DFT results

Fe₅CoAu₂N₂ (space group I4/mmm) was studied in PBEsol+DMFT, where its electronic heat capacity coefficient γ equals 291.0 mJ/(mol K²). Within r2SCAN+rVV10, tetragonal TlInTe₂ is found to have a vibrational entropy (50 K) of 56.8 J/(mol K), a vibrational entropy (100 K) of 109.6 J/(mol K), a vibrational entropy (200 K) of 173.6 J/(mol K), a vibrational entropy (298 K) of 212.4 J/(mol K), a vibrational entropy (600 K) of 281.2 J/(mol K) and a vibrational entropy (1000 K) of 332.0 J/(mol K). KSbO2 (space group C2/c) was studied in DFT (r2SCAN), where its vibrational entropy (50 K) equals 14.8 J/(mol K), its vibrational entropy (100 K) equals 40.4 J/(mol K), its vibrational entropy (200 K) equals 82.4 J/(mol K), its vibrational entropy (298 K) equals 114.0 J/(mol K), its vibrational entropy (600 K) equals 177.2 J/(mol K) and its vibrational entropy (1000 K) equals 226.8 J/(mol K). MnPt₉Ga₂ (space group P4/mmm) was studied in DFT (r2SCAN), where its energy above hull equals 23 meV/atom, its cohesive energy equals 5.47 eV/atom, its states at Fermi level equals 0.79 per eV per atom, its unenhanced Sommerfeld coefficient equals 22.4 mJ/(mol K²), its density equals 18.05 g/cm³ and its formation energy with spin-orbit coupling equals -0.441 eV/atom. Within PBEsol+DMFT, TiNb2Si2 (space group P4/mbm) is found to have an electronic heat capacity coefficient γ of 2.990 mJ/(mol K²). a-Zr₀.₅₄Y₀.₄₆O₁.₆₄N₀.₀₉ was studied in r2SCAN+rVV10 (remark: a learned potential made the glass), where its vibrational entropy at 300 K equals 2.41 k_B per atom and its zero-point energy equals 64.0 meV/atom. Within DFT (r2SCAN), BiTiS₂ (space group R3̄m) is found to have an energy above hull of 35 meV/atom, a cohesive energy of 4.31 eV/atom, a states at Fermi level of 0.55 per eV per atom, an unenhanced Sommerfeld coefficient of 5.16 mJ/(mol K²), a density of 6.07 g/cm³ and a formation energy with spin-orbit coupling of -1.092 eV/atom. Within PBEsol+DMFT, V₂Ga₃ (space group C2/m) is found to have an electronic heat capacity coefficient γ of 6.335 mJ/(mol K²). Within DFT (r2SCAN), K2ZnSi2O6 (space group C2221) is found to have an isochoric heat capacity (50 K) of 45 J/(mol K), an isochoric heat capacity (100 K) of 98 J/(mol K), an isochoric heat capacity (200 K) of 160 J/(mol K), an isochoric heat capacity (298 K) of 196 J/(mol K), an isochoric heat capacity (600 K) of 245 J/(mol K) and an isochoric heat capacity (1000 K) of 263 J/(mol K). Hf₂ZrTa₃Ti₆ (space group Cmmm) (lattice parameters set to Hf₂ZrTa₃Mn₆ values) was studied in PBEsol+DMFT, where its electronic heat capacity coefficient γ equals 42.12 mJ/(mol K²). Within DFT (r2SCAN), Y₂Zn₅Al₃ (space group P4̄m2) is found to have an energy above hull of 66 meV/atom, a cohesive energy of 3.01 eV/atom, a states at Fermi level of 0.32 per eV per atom, an unenhanced Sommerfeld coefficient of 7.5 mJ/(mol K²) and a density of 5.32 g/cm³. Within DFT (r2SCAN), Zr4Al11Si (space group Pmmm) is found to have an energy above hull of 20 meV/atom, a cohesive energy of 4.69 eV/atom, a states at Fermi level of 0.29 per eV per atom, an unenhanced Sommerfeld coefficient of 10.9 mJ/(mol K²) and a density of 4.21 g/cm³. NiTi₄S₈ (space group C2/m) was studied in DFT (r2SCAN), where its vibrational entropy (50 K) equals 18 J/(mol K), its vibrational entropy (100 K) equals 81 J/(mol K), its vibrational entropy (200 K) equals 220 J/(mol K), its vibrational entropy (298 K) equals 329 J/(mol K), its vibrational entropy (600 K) equals 541 J/(mol K) and its vibrational entropy (1000 K) equals 705 J/(mol K). Within PBEsol+DMFT, PtPdHgIn (space group Pmmm) (pressure: 12 GPa) is found to have an electronic heat capacity coefficient γ of 3.652 mJ/(mol K²). La2RuCu2 (space group C2/m) was studied in DFT (r2SCAN), where its energy above hull equals 65 meV/atom, its cohesive energy equals 4.54 eV/atom, its states at Fermi level equals 0.73 per eV per atom, its unenhanced Sommerfeld coefficient equals 8.60 mJ/(mol K²) and its density equals 7.40 g/cm³. BaAg₅ (space group P6/mmm) was studied in DFT (r2SCAN), where its isochoric heat capacity (50 K) equals 88.2 J/(mol K), its isochoric heat capacity (100 K) equals 128.4 J/(mol K), its isochoric heat capacity (200 K) equals 144.0 J/(mol K), its isochoric heat capacity (298 K) equals 147.0 J/(mol K), its isochoric heat capacity (600 K) equals 148.8 J/(mol K) and its isochoric heat capacity (1000 K) equals 149.4 J/(mol K). LaIrZn₂ (space group Cmcm) was studied in DFT (r2SCAN), where its energy above hull equals 18 meV/atom, its cohesive energy equals 4.05 eV/atom, its states at Fermi level equals 0.52 per eV per atom, its unenhanced Sommerfeld coefficient equals 4.92 mJ/(mol K²), its density equals 9.68 g/cm³ and its formation energy with spin-orbit coupling equals -0.540 eV/atom. MgNiGaO₄ (space group Imma) (-0.5% (100) biaxial strain) was studied in PBEsol+DMFT, where its electronic heat capacity coefficient γ equals 27.419 mJ/(mol K²). Pd₂Pt₃Ga₂ (space group C2/m) was studied in DFT (r2SCAN), where its energy above hull equals 80 meV/atom, its cohesive energy equals 4.89 eV/atom, its states at Fermi level equals 0.45 per eV per atom, its unenhanced Sommerfeld coefficient equals 7.42 mJ/(mol K²), its density equals 14.62 g/cm³ and its formation energy with spin-orbit coupling equals -0.451 eV/atom. Within PBEsol+DMFT, Ni7Ge (space group Pmm2) is found to have an electronic heat capacity coefficient γ of 67.744 mJ/(mol K²). Within DFT (r2SCAN), Y₃Rh₂PtZn₃ (space group P6̄2m) is found to have an energy above hull of 25 meV/atom, a cohesive energy of 4.53 eV/atom, a states at Fermi level of 0.61 per eV per atom, an unenhanced Sommerfeld coefficient of 12.87 mJ/(mol K²), a density of 8.39 g/cm³ and a formation energy with spin-orbit coupling of -0.816 eV/atom. Within DFT (r2SCAN), Ti₈PdSi₂Sb₄ (space group I4̄2m) is found to have an energy above hull of 0.0 meV/atom, a cohesive energy of 4.78 eV/atom, a states at Fermi level of 0.79 per eV per atom, an unenhanced Sommerfeld coefficient of 27.9 mJ/(mol K²), a density of 6.46 g/cm³ and a formation energy with spin-orbit coupling of -0.707 eV/atom. Li₂ScUS₄ (space group P2/m) was studied in DFT (r2SCAN), where its energy above hull equals 46 meV/atom, its cohesive energy equals 4.91 eV/atom, its states at Fermi level equals 0.12 per eV per atom, its unenhanced Sommerfeld coefficient equals 2.24 mJ/(mol K²), its density equals 4.50 g/cm³ and its formation energy with spin-orbit coupling equals -1.850 eV/atom. Within r2SCAN+rVV10, BaSnBi2 (space group Cmcm) is found to have an energy above hull of 110 meV/atom, a cohesive energy of 3.20 eV/atom, a states at Fermi level of 0.43 per eV per atom, an unenhanced Sommerfeld coefficient of 4.00 mJ/(mol K²), a density of 8.11 g/cm³ and a formation energy with spin-orbit coupling of -0.512 eV/atom. Ba₂H₃I (space group P3̄m1) (element: H) was studied in r2SCAN, harmonic, where its ratio of the lowest phonon gap's upper edge to its lower (1 if there is no gap) by r2SCAN equals 3.34, its zero-point energy by r2SCAN equals 74.0 meV per atom, its vibrational entropy at 298 K by r2SCAN equals 167.4 J/(mol K), its mean frequency of H's phonons by r2SCAN equals 719 cm⁻¹, its mean force constant of H by r2SCAN equals 32 N/m and its root-mean-square displacement of H along one axis at 0 K by r2SCAN equals 0.1596 Å. Within DFT (r2SCAN), Ni₃Sn₂ with 6 of 12 Ni atoms replaced by Au and 4 of 8 Sn atoms by Al (remark: it fails the test of stability) is found to have a volume change on forming from the elements of -4.69 %, a heat of formation of -0.279 eV/atom and an energy above competing phases of 0.089 eV/atom. Ba2ZnGa3 (space group Fmmm) was studied in DFT (r2SCAN), where its energy above hull equals 27 meV/atom, its cohesive energy equals 2.81 eV/atom, its states at Fermi level equals 0.63 per eV per atom, its unenhanced Sommerfeld coefficient equals 8.88 mJ/(mol K²) and its density equals 5.29 g/cm³. K₃LaY₂Te₆ (space group C2/m) was studied in PET-OMAD-S (machine-learned potential), where its mean linear thermal expansion coefficient at 300 K equals 19.86 10⁻⁶/K, its mean Grüneisen parameter at 300 K equals 1.426, its heat capacity at constant pressure at 300 K equals 300.7 J/(mol K) and its entropy at 298.15 K equals 553.4 J/(mol K). W₂IrPt (space group Pmm2) was studied in DFT (r2SCAN), where its energy above hull equals 0.0 meV/atom, its cohesive energy equals 7.47 eV/atom, its states at Fermi level equals 0.44 per eV per atom, its unenhanced Sommerfeld coefficient equals 4.20 mJ/(mol K²), its density equals 20.85 g/cm³ and its formation energy with spin-orbit coupling equals -0.272 eV/atom. Within DFT (r2SCAN), ZrNbB₃ (space group Cmcm) is found to have an energy above hull of 25 meV/atom, a cohesive energy of 7.09 eV/atom, a states at Fermi level of 0.15 per eV per atom, an unenhanced Sommerfeld coefficient of 1.80 mJ/(mol K²) and a density of 6.70 g/cm³. Ba₆RhPdAg₂ (space group P2₁/c) was studied in DFT (r2SCAN), where its energy above hull equals 29 meV/atom, its cohesive energy equals 3.04 eV/atom, its states at Fermi level equals 0.73 per eV per atom, its unenhanced Sommerfeld coefficient equals 17.3 mJ/(mol K²) and its density equals 5.18 g/cm³. SrPtGa (space group P6₃/mmc) was studied in DFT (r2SCAN), where its energy above hull equals 22 meV/atom, its cohesive energy equals 4.34 eV/atom, its states at Fermi level equals 0.57 per eV per atom, its unenhanced Sommerfeld coefficient equals 3.99 mJ/(mol K²), its density equals 8.09 g/cm³ and its formation energy with spin-orbit coupling equals -0.873 eV/atom.